Simulation summary

Cd4TeSeS2 [#121] by HSE06 hybrid DFT -> net magnetic moment 0.00 μB/formula unit
BaNi4Ga2 [#136] by r2SCAN meta-GGA -> net magnetic moment 1.16 μB/formula unit